Calculations on O48 Pb15 W1 Zr16 (No. 1) with r2SCAN yield a unit-cell volume of 1164 Å³, a number of atoms in the cell of 80 and a volume per atom of 14.55 Å³. Calculations on O5 Pb2 Te1 (No. 15) with r2SCAN yield a unit-cell volume of 474.9 Å³, a number of atoms in the cell of 32 and a volume per atom of 14.84 Å³. Calculations on Au1 Br1 Se2 (No. 8) with r2SCAN+rVV10 yield a unit-cell volume (8 atoms) of 200.6 Å³. With PBE, we obtain for B2 CoAl (Pm-3m) a unit-cell volume of 23.17 Å³ and a number of formula units Z of 1. Calculations on Mo2 Se8 Ta1 Ti1 (No. 25) with GFN1-xTB (tight binding) (remark: doubtful: it relaxed to a cell whose proportions differ from the given one's by over 8%) yield a unit-cell volume of 235.0 Å³ and a number of atoms in the cell of 12. Calculations on LiGaO2 (P3m1) with MACE-MPA-0 (machine-learned potential) yield a unit-cell volume of 44.80 Å³ and a number of atoms in the cell of 4. Calculations on Ga1 Mn2 Ta1 (No. 225) with r2SCAN yield a unit-cell volume of 232.8 Å³, a number of atoms in the cell of 16 and a volume per atom of 14.55 Å³. Calculations on As4 Be1 Ca1 Si2 (No. 82) with r2SCAN yield a unit-cell volume (Z = 2) of 366.0 Å³. Calculations on As1 Lu1 Pt5 (No. 123) with PET-MAD-S 1.6 (machine-learned potential) yield a unit-cell volume (7 atoms) of 117.5 Å³. With r2SCAN-L, we obtain for zinc-blende InSb (F-43m) a unit-cell volume (8 atoms) of 283.3 Å³. Calculations on B2 rhodium aluminide (No. 221) with PBEsol yield a unit-cell volume of 26.26 Å³ and a number of formula units Z of 1. Calculations on Hf1 Nb1 (No. 11) with vdW-DF yield a unit-cell volume of 82.96 Å³ and a number of atoms in the cell of 4.